First-principles data

compound & space group & system & measured & theory & remark & result \\
\hline
monoclinic Rb$_3$LaEr$_2$Te$_6$ & C2/m & - & - & HSE06 & 4f levels left out & calculated direct band gap 2.63 eV \\
monoclinic BaSn$_2$O$_3$ & C2/c & electrons in the conduction band & - & r2SCAN + SOC & - & thermopower at 600 K for a doping level of 1e+18 cm⁻³ -641 μV/K; thermopower at 600 K for a doping level of 1e+19 cm⁻³ -443 μV/K; thermopower at 600 K for a doping level of 1e+20 cm⁻³ -245 μV/K; thermopower at 600 K for a doping level of 1e+21 cm⁻³ -63 μV/K \\
P4/nmm BiOBr(001) on F-43m GaAs(100) & - & - & - & r2SCAN+rVV10 with HSE06 band edges & - & valence band step from GaAs to BiOBr -3.08 eV; conduction band step from GaAs to BiOBr -1.59 eV \\
monoclinic Cs$_2$NaVO$_4$ & P2$_1$/m & - & - & r2SCAN+rVV10, quasi-harmonic to first order & - & mean linear thermal expansion coefficient at room temperature from r2SCAN 22.1 ×10⁻⁶ K⁻¹; r2SCAN-calculated mean Grüneisen constant at room temperature 1.44; isochoric temperature derivative of pressure at room temperature from r2SCAN 2.56 MPa/K \\
orthorhombic Al$_5$O$_6$(BO$_3$) & Cmc2$_1$ & - & thermal conductivity = 4.96 W/(m K) (ceramic, 298 K, 99% dense) & Boltzmann equation in r2SCAN & - & off-diagonal share of the lattice thermal conductivity at room temperature from r2SCAN Boltzmann transport 7.64 %; κ$_L$ anisotropy (max/min) at room temperature from the r²SCAN phonon BTE 1.69; lowest principal lattice thermal conductivity at room temperature from the phonon Boltzmann equation with r2SCAN force constants 6.85 W/mK; mean relative phonon linewidth at room temperature (r2SCAN) 1.1 %; lattice thermal conductivity (κ$_{xx}$ + κ$_{yy}$ + κ$_{zz}$)/3 at room temperature in r2SCAN 9.24 W/mK \\
monoclinic MnCrVS$_4$ & Cm & - & - & r²SCAN & - & normalized volume derivative of the magnetic moment, (V/M)(dM/dV) 0.48; bulk modulus (K) 75.4 GPa \\
orthorhombic SrAl$_2$Se$_4$ & Cccm & - & - & r2SCAN+rVV10 & - & root-mean-square displacement of selenium atoms along a at 298 K 0.097 angstrom; r.m.s. amplitude of vibration of selenium parallel to the b axis at 298 K 0.109 angstrom; r.m.s. amplitude of thermal vibration of Se along the c-axis at T = 298 K 0.107 angstrom \\
BiTeF & P63mc & - & - & r²SCAN & - & lowest zone-centre optic mode frequency (negative when imaginary) 10.26 cm-1 \\
orthorhombic VMoB$_2$ & Pmc2$_1$ & - & - & r²SCAN & - & V 3d PDOS at E$_F$ (states/eV/V atom) 1.04; Mo 4d PDOS at E$_F$ (states/eV/Mo atom) 0.65; B 2p PDOS at E$_F$ (states/eV/B atom) 0.087 \\
rhombohedral Ba$_3$Sc$_4$O$_9$ & R$\bar{3}$m & - & - & PBEsol & without LO-TO splitting & maximum zone-center phonon frequency (no LO-TO splitting) 723 cm-1 \\
cubic Mg$_6$Bi$_2$N & Fm$\bar{3}$m & - & - & HSEsol+SOC & - & electronic density of states near the Fermi level (within about 0.2 eV) 0.321 states/eV per atom \\
tavorite-type lithium titanyl phosphate & - & - & - & r²SCAN & - & effective electron mass at 14° to the [101] direction 4.8 m0; effective electron mass at 10° to the [1$\bar{1}$$\bar{1}$] direction 6.7 m0; effective electron mass at 22° to the [110] direction 9.0 m0 \\
hexagonal ThCo$_3$ & P6$_3$/mmc & - & - & r²SCAN & - & highest magnetic moment on any atom 1.18 μ_B; magnetization 0.51 T; absolute value of the spin polarization at E$_F$ 82 %; energy by which FM order is favored over the best competing order 14 meV per magnetic atom \\
tetragonal CaYMo$_2$O$_8$ & I$\bar{4}$ & - & - & r2SCAN+U & - & average net Bader charge per Ca atom 1.65 e; average net Bader charge per Y atom 2.31 e; average net Bader charge per Mo atom 2.69 e; average net Bader charge per O atom -1.17 e \\
BaLaCuS3 & Pnma & (100) surface, ending in S over S (out of LaS), La (out of LaS) and Cu & - & r²SCAN & - & surface relaxation Δz of the outer S atoms (relative to the slab center, outward positive) 0.06 angstrom \\
orthorhombic LiTlPm$_2$S$_4$ & Cmcm & - & - & r2SCAN+rVV10 & - & electron density-of-states effective mass 0.99 m0; conduction-band effective DOS at room temperature 2.5e+19 cm^-3; ΔE to next CB 0.00 eV; valence-band hole effective mass 0.97 m0; m$_h$* (DOS) 1.1 m0; effective valence band density of states (300 K) 3.1e+19 cm^-3 \\
triclinic Mg$_3$Mn$_5$O$_4$(BO$_3$)$_4$ & P1 & - & - & r2SCAN+U & - & formation energy relative to the convex hull 0.0 meV per atom; ρ$_{calc}$ 3.88 g cm⁻³ \\
rock-salt LiI(100)/defect chalcopyrite ZnIn$_2$Se$_4$(100) & - & - & - & r2SCAN+rVV10 with HSE06 band edges & - & valence band step from ZnIn$_2$Se$_4$ to LiI 0.936 eV; conduction band step from ZnIn$_2$Se$_4$ to LiI 4.08 eV \\
wurtzite ZnO & P63mc & S on O's site next to Si on Zn's site & - & PBE0 & - & pair binding energy (positive means attraction) for ($\mathrm{S_{O}}$-$\mathrm{Si_{Zn}}$)$^{2+}$ from $\mathrm{S_{O}}^{0}$ + $\mathrm{Si_{Zn}}^{2+}$ -0.64 eV \\
monoclinic Cd$_2$ZnSe$_3$(010) surface & Cc & - & - & r2SCAN+rVV10 & - & surface energy 0.50 J/m2 \\
orthorhombic beryllium silicon nitride (BeSiN$_2$) & Pmc2$_1$ & - & - & r²SCAN & - & E$_{ST}$ (hole) 0.13 eV; single-particle level of the hole polaron measured from the VBM 0.91 eV \\
tetragonal ScCu$_2$Sn$_2$ & I4/mmm & - & - & r²SCAN & - & worst-axis ρ$_{0λ}$ 22.0 ×10⁻¹⁶ Ω m² \\
monoclinic SrSn(PO$_4$)$_2$ & C2/c & O self-interstitial & - & r2SCAN with HSE06 band edges & - & ZPL (h⁺ capture at q = -1) 3.40 eV; reorganization energy for hole capture by the q = -1 defect 2.47 eV; emission peak energy for radiative hole capture in charge state -1 0.93 eV; photoluminescence linewidth at room temperature for recombination of a valence-band hole with the defect in charge state -1 0.91 eV \\
(NH4)2PdBr6 & Fm-3m & - & - & r2SCAN+rVV10 shifted to the HSE06 gap & - & direct contribution to the absorption coefficient at 589 nm 11 per μm; η$_{max}$ of an ideal 0.5 μm thick solar cell (direct transitions only) 15.4 % \\